DFT results

Compound, Symmetry, System, Theory, Result
Ti3Ta2B6, Cmmm, -, "Eliashberg theory (on r2SCAN's linear response, with PBEsol's spin-orbit correction)", "Sommerfeld coefficient γ in r2SCAN, with any correction for spin-orbit coupling 9.67 mJ/(mol K²); superconducting temperature by anisotropic Eliashberg theory in r2SCAN, with any correction for spin-orbit coupling 0.0 K; electron-phonon coupling λ 0.27; superconducting temperature by isotropic Eliashberg theory 0.0 K; product of λ and the phonons' mean square energy in r2SCAN, with any correction for spin-orbit coupling 750 meV²; logarithmic mean energy of the phonons that couple in r2SCAN, with any correction for spin-orbit coupling 38.6 meV"
YSc2Zr2N5, R-3m, spin-orbit: if heavy, r2SCAN with the coupling to phonons, "Sommerfeld coefficient γ in r2SCAN, with any correction for spin-orbit coupling 6.39 mJ/(mol K²)"
Ni2Zn3Ge, Fd-3m, -, r2SCAN with the coupling to phonons, "Sommerfeld coefficient γ in r2SCAN, with any correction for spin-orbit coupling 5.75 mJ/(mol K²)"